First-principles data

Compound, Symmetry, Method, Remark, Result
CoPt2Ni, No. 65, PET-OMat-S (machine-learned potential), -, unit cell volume 107.0 Å³; number of atoms in the cell 8
NaBrO3, P213, BLYP, -, cell volume (20 atoms) 328.8 Å³
ZrSSe, No. 156, rev-vdW-DF2, -, volume of the unit cell 71.45 Å³; number of formula units Z 1
Mn6Sn2CN, No. 123, r2SCAN, -, volume of the unit cell (10 atoms) 138.8 Å³
ScTi2InN, No. 123, r2SCAN, -, cell volume 78.30 Å³; number of formula units Z 1
AgMg5, No. 189, r2SCAN, -, unit cell volume 123.6 Å³; number of atoms in the cell 6; volume per atom 20.60 Å³
Mn5Si3O12 garnet, -, revPBE+D3, D3 may have made this false, unit cell volume (Z = 8) 1658 Å³; volume per atom 10.36 Å³
Cd3PbSeTe3, R3m, vdW-DF2, -, "volume of the conventional unit cell (hexagonal axes, 24 atoms) 967.1 Å³"
KTlAl2O4, No. 17, r2SCAN, -, volume of the unit cell (16 atoms) 236.6 Å³
Y7InO12, No. 6, SevenNet-0 (machine-learned potential), -, volume of the conventional unit cell 280.3 Å³; number of atoms in the cell 20
loellingite iron diarsenide, -, PBEsol, -, volume of the unit cell (Z = 2) 88.22 Å³
Pd5Ag4Au, P4/mmm, r2SCAN, -, unit cell volume 160.2 Å³; number of atoms in the cell 10
Ba3SrCu2Se4, No. 4, r2SCAN, -, unit cell volume 1221 Å³; number of formula units Z 4; volume per atom 30.53 Å³
MoGeO4, No. 113, PBEsol, doubtful, unit cell volume (Z = 2) 124.5 Å³
KCd2InTe3Se, Cm, PBEsol, -, volume of the unit cell (Z = 2) 541.1 Å³
Zn2VIO7, No. 7, r2SCAN, -, conventional cell volume (22 atoms) 284.9 Å³
Cs2Hf3Ge3WO16, No. 8, r²SCANh, -, conventional cell volume 1112 Å³; number of atoms in the cell 50
Yb3AuIn3Ge2, No. 189, r2SCAN, -, volume of the unit cell 205.3 Å³; number of formula units Z 1; volume per atom 22.81 Å³
antiperovskite tetramanganese nitride, No. 221, MS-B86bl, -, cell volume (Z = 1) 62.05 Å³; volume per atom 12.41 Å³
Fr2LuInI6, No. 225, PBEsol, -, unit cell volume (40 atoms) 1888 Å³
CaMg4Zn2, No. 139, r2SCAN, -, volume of the conventional unit cell (14 atoms) 298.5 Å³
Ag2GaAlO4, No. 82, MACE-MPA-0 (machine-learned potential), -, unit cell volume 219.3 Å³; number of formula units Z 2
NaCaSb, P-62m, r2SCAN, -, unit cell volume (Z = 3) 259.6 Å³
HfTa2NbC4, No. 160, PET-OMAD-S (machine-learned potential), -, "cell volume V (hexagonal axes, Z = 3) 269.9 Å³"
Zn6SeTe5, No. 115, r2SCAN, -, volume of the unit cell (12 atoms) 330.6 Å³; volume per atom 27.55 Å³
Y4RuPd3, No. 123, r2SCAN, -, cell volume V (8 atoms) 167.1 Å³
Hf2Zr2CN3, No. 47, r2SCAN, -, unit cell volume 96.56 Å³; number of formula units Z 1; volume per atom 12.07 Å³
Zn4SSe2Te, No. 160, Stillinger-Weber (force field), -, unit-cell volume (hexagonal axes) 568.6 Å³; number of atoms in the cell 24
GaNbF6, No. 225, AM05, -, cell volume V 740.0 Å³; number of atoms in the cell 32
Ca2Cu2BiAs, No. 187, HSE06, -, unit cell volume 136.3 Å³; number of atoms in the cell 6
TiNbGeC, No. 186, LDA, -, unit cell volume 106.8 Å³; number of atoms in the cell 8
InBN2, No. 156, PET-OMat-S (machine-learned potential), -, unit cell volume 43.06 Å³; number of formula units Z 1